Simulation summary

Within r²SCAN, Y₅GeS₄ [No. 87] is found to have a phonon-limited resistivity at 300 K along the best direction of 21.10 μΩ cm.
Within r2SCAN+U, Cu₃FeSc₂Rh₂O₉ [No. 187] is found to have a bulk modulus of 177 GPa.
Sr₃SnSe [No. 221] was studied in B1WC, where its volume equals 37.7 Å³/atom.
Sc₂ZrC [No. 166] was studied in r²SCAN, where its volume equals 19.3 Å³/atom.
Within BLYP, dicobalt nitride (Co₂N) [No. 136] is found to have a density of states within about 0.2 eV of the Fermi level of 1.010 states/eV per atom.
Within r²SCAN, silicon(IV) oxide (SiO₂) [No. 122] is found to have a Frohlich mass (hole) of 4.1 m_e and a Frohlich mass (electron) of 0.55 m_e.
LaMn₁₀Si₂ [No. 5] was studied in r²SCAN, where its states at the Fermi level per eV per atom of its element (La 5d) equals 0.62, its states at the Fermi level per eV per atom of its element (La 4f) equals 0.099, its states at the Fermi level per eV per atom of its element (Mn 3d) equals 0.67 and its states at the Fermi level per eV per atom of its element (Si 3p) equals 0.23.
Within PBEsol+DMFT, Fe₅BGe₂ [No. 140] (in the Fe₅BSi₂ lattice) is found to have a largest lasting moment of a d shell in the paramagnet of 1.099 μB, a largest instantaneous moment of a d shell of 1.980 μB and a mass enhancement of the quasiparticles of 2.252.
Within PBEsol, HfTiIr2Au2Ga2 [P-4m2] (remark: without LO-TO splitting) is found to have a highest zone-center phonon frequency of 265 cm-1.
Ba and Pd on each other's sites in BaPd5 [P6/mmm] (charge: 0) was studied in r²SCAN, where its energy to exchange two nearby atoms equals 3.29 eV.
NaBa₃IrO₆ [No. 167] was studied in r²SCAN, where its gap slope with pressure equals -7.0 meV/GPa, its calculated gap slope with log volume equals 0.65 eV, its calculated least direct gap slope with log volume equals 0.75 eV, its log moment slope with log volume equals 0.12 and its hydrostatic bulk modulus equals 93.3 GPa.
Within a learned potential, a-Si₀.₇₁Al₀.₂₉O₁.₈₅₅ is found to have a density of 2.320 g/cm³, a number density of 69.454 atoms/nm³ and a mean coordination of the cations of 4.041.
Ti₅Ag₃ [No. 115] was studied in HISS, where its net magnetic moment equals 0.86 μB/atom.
ordered Mg₀.₂₅Cd₀.₂₅Zn₀.₅Te [No. 156] was studied in HSE06, where its calculated widest gap near the Fermi level equals 2.017 eV and its calculated gap between filled and empty levels equals 2.017 eV.
Within r²SCAN, PtSbP [P213] is found to have a bulk modulus of 147 GPa.
Within r²SCAN, K3ErSi3O8(OH)2 [Pnma] is found to have an electron density of states mass of 0.48 m_e, an effective density of conduction states at 300 K of 8.5e+18 per cm³, a distance to the next conduction band of 0.80 eV, a hole mass of 13 m_e, a hole density of states mass of 14 m_e and an effective density of valence states at 300 K of 1.3e+21 per cm³.
Within r2SCAN+rVV10 with HSE06 band edges, a Co-for-Ga substitution in Ga₂TeS₂ [No. 9] (4a site (0, 0.07, 0), most favorable growth conditions for the defect) is found to have a formation energy with Fermi level in mid gap of 0.68 eV.
SbP₅ [No. 8] was studied in r2SCAN+rVV10, where its elastic constant (C46) equals 5.7 GPa.
Within r²SCAN, CsTaNiS₃ [No. 11] is found to have a wavelength (dip in reflectance) of 440 nm and a reflectance (dip in reflectance) of 25 %.
CrVO4-type indium orthophosphate was studied in r²SCAN, where its electron Frohlich coupling equals 2.08, its electron polaron binding equals 128 meV, its electron polaron mass equals 0.57 m_e, its hole Frohlich coupling equals 4.21, its hole polaron binding equals 268 meV and its hole polaron mass equals 5.0 m_e.
LiBi₃O₆ [No. 146] was studied in r2SCANh, where its formation energy equals -1.23 eV/atom.
Within r²SCAN, Ca2Sc3Sn4 [P21/c] is found to have a resistivity times mean free path along worst axis of 172 ×10⁻¹⁶ Ω m² and a spin polarisation of current of 79 %.
Within r²SCAN, Pd3Te2 [R32] is found to have a calculated band gap of 0.00 eV.
A neutral O vacancy defect in Sc₄CNO₂ [No. 139] (40 atoms per supercell) was studied in r²SCAN, where its density of states within about 0.4 eV of the Fermi level equals 0.209 states/eV per atom.